Ni2CoSbO6 (P1) / r²SCAN+U / magnitude of e²qQ/h at the Sb site: 77.6 MHz / maximum antimony nuclear quadrupole resonance (NQR) frequency: 23.0 MHz
VRhPdZn (P4mm) / DFT-r2SCAN / magnitude of e²qQ/h at the Zn site: 2.46 MHz / maximum zinc nuclear quadrupole resonance (NQR) frequency: 0.726 MHz
CaScIn2 (P4/mmm) / DFT-r2SCAN / magnitude of e²qQ/h at the Ca site: 0.199 MHz / maximum calcium nuclear quadrupole resonance (NQR) frequency: 0.043 MHz / zz component of the In electric-field-gradient tensor in its principal axis system: -13.9 ×10²¹ V/m² / η_Q(In): 0.32 / magnitude of e²qQ/h at the In site: 260 MHz / maximum indium nuclear quadrupole resonance (NQR) frequency: 43.0 MHz
MgIrGe (Pnma) / DFT-r2SCAN / magnitude of e²qQ/h at the Ge site: 49.0 MHz / maximum germanium nuclear quadrupole resonance (NQR) frequency: 8.13 MHz